Computed values

Formula & Space group & Method & Result \\
\hline
tetragonal Pt$_2$Pd$_3$ & I4/mmm, no. 139 & DFT-r2SCAN & volume of the conventional unit cell 150.2 Å³; number of atoms in the cell 10; volume per atom 15.02 Å³ \\
hexagonal CuCo$_2$ & P$\bar{6}$m2, no. 187 & DFT-PBE & volume of the conventional unit cell 135.1 Å³; number of formula units Z 4; volume per atom 11.26 Å³ \\
monoclinic TaSi$_{15}$B$_8$P$_8$ & C2, no. 5 & DFT-r2SCAN & volume of the conventional unit cell 985.6 Å³; number of formula units Z 2 \\
Rb2Mg3Te4 & Pm & r2SCAN+rVV10 & volume of the conventional unit cell (18 atoms) 641.7 Å³ \\